Calculated properties

When GaInAl2Se2S2 (Cm, no. 8) is calculated with PET-MAD-S 1.6+D3(BJ) (machine-learned potential), the volume of the unit cell is 392.9 Å³, the number of atoms in the cell is 16 and the volume per atom is 24.56 Å³. When SrSb2SnO6 (R3, no. 146) is calculated with MACE-MPA-0 (machine-learned potential), the volume of the conventional unit cell (hexagonal axes, 30 atoms) is 544.4 Å³. We ran r2SCAN on Ru2BaO6 (P6_3/mcm, no. 193) and found that its unit cell volume (Z = 2) is 268.2 Å³. We ran PET-OMat-S (machine-learned potential) on Ni3Pt4Co2 (C2/m, no. 12) and found that its unit cell volume (18 atoms) is 236.0 Å³ and its volume per atom is 13.11 Å³. When Cd5S3Se2 (I-4m2, no. 119) is calculated with r2SCAN, the cell volume V is 535.4 Å³ and the number of formula units Z is 2. When CuHoAs2 (P4/nmm, no. 129) is calculated with r2SCAN, the unit-cell volume is 147.1 Å³ and the number of formula units Z is 2. We ran r2SCAN on WRuIr2O8 (Cmmm) and found that its unit cell volume (Z = 2) is 262.2 Å³ and its volume per atom is 10.92 Å³. We ran r2SCAN on Al2PdRh (Fm-3m, no. 225) and found that its unit cell volume (16 atoms) is 219.7 Å³. When Sb2SeS3 (Cm) is calculated with PET-OMat-S+D3(BJ) (machine-learned potential), the volume of the conventional unit cell is 565.3 Å³ and the number of atoms in the cell is 24. We ran PET-MAD-S 1.6+D3(BJ) (machine-learned potential) on Hg4Pb2SSe5 (P3m1, no. 156) and found that its unit cell volume is 378.3 Å³ and its number of formula units Z is 1. When NiPt5Co2Si8 (Cm, no. 8) is calculated with MACE-MPA-0 (machine-learned potential), the cell volume (Z = 2) is 447.7 Å³ and the volume per atom is 13.99 Å³. When Ag3Fe (Pm-3m, no. 221) is calculated with PET-OMat-S (machine-learned potential) (remark: not the ground state), the unit cell volume (Z = 1) is 66.91 Å³. When TiV2 (I4/mmm) is calculated with r²SCAN+D3(BJ)-ATM, the volume of the conventional unit cell (Z = 2) is 86.50 Å³. We ran r²SCAN+rVV10 on Rh2V3 (C2/c, no. 15) and found that its unit cell volume is 267.3 Å³ and its number of atoms in the cell is 20. We ran PET-OMat-S+D3(BJ) (machine-learned potential) on TaSbV2O10 (P4, no. 75) and found that its conventional cell volume is 181.7 Å³, its number of atoms in the cell is 14 and its volume per atom is 12.98 Å³. When RhSn2 (Fm-3m) is calculated with M06-SX, the unit cell volume (Z = 4) is 252.8 Å³. When LaNaTe2 (R-3m, no. 166) is calculated with r2SCAN, the volume of the conventional unit cell (hexagonal axes, 12 atoms) is 417.3 Å³. We ran r2SCAN on Mo4Ta2C3 (Cm, no. 8) and found that its unit cell volume (Z = 2) is 233.1 Å³. When Ga2BiSbSe8 (Cmmm) is calculated with PBEsol, the conventional cell volume (Z = 2) is 623.6 Å³. We ran HSE06 on In2Rb2SeS3 (Pm, no. 6) and found that its volume of the unit cell (8 atoms) is 209.5 Å³ and its volume per atom is 26.19 Å³. We ran r²SCAN+rVV10 on CsHfZrTi4GaSi9Te2 (Pmm2) and found that its volume of the conventional unit cell (Z = 1) is 341.1 Å³. When MoRh2Cu (I4/mmm) is calculated with r2SCAN, the conventional cell volume is 108.8 Å³ and the number of formula units Z is 2. We ran r²SCAN+SOC on Hf3ZrGe4Sb4 (I4mm) and found that its conventional cell volume (24 atoms) is 499.7 Å³. When SnCo2GeTe2 (P2_1, no. 4) is calculated with PBE, the unit-cell volume is 235.8 Å³ and the number of formula units Z is 2. When CaZnO2 (P3m1) is calculated with PET-MAD-S 1.6 (machine-learned potential), the unit cell volume is 58.08 Å³ and the number of atoms in the cell is 4. When W35C37 (P-6m2, no. 187) is calculated with r2SCAN, the cell volume (72 atoms) is 745.2 Å³. When ZnHgTiZr (F-43m, no. 216) is calculated with r2SCAN, the cell volume V is 297.6 Å³, the number of formula units Z is 4 and the volume per atom is 18.60 Å³. When PbAu2Ag (Cmc2_1, no. 36) is calculated with HSE06, the unit cell volume (16 atoms) is 336.1 Å³. We ran MS-B86bl on Pd8Ta (I4/mmm, no. 139) and found that its unit-cell volume (18 atoms) is 267.8 Å³. We ran SevenNet-0 (machine-learned potential) on RhPtCoRu (P4mm, no. 99) and found that its unit cell volume (4 atoms) is 57.00 Å³. We ran LDA on Zn4S3Te (Pmm2) and found that its unit cell volume is 162.6 Å³ and its number of formula units Z is 1. When Zn3MgO4 (R3m, no. 160) is calculated with LDA, the unit-cell volume (hexagonal axes) is 277.5 Å³ and the number of formula units Z is 3.